Calculated properties

At the PET-OMAD, anharmonic (SCPH), on a structure that the potential relaxed and DFT didn't level, RbCd2 (space group P63/mmc) (temperature: 100) shows a vibrational entropy at 100 K from SCPH with a machine-learning potential of 90.6 J/(mol K) and a minimum T with no imaginary phonon modes (SCPH + MLIP) of 0.0 K.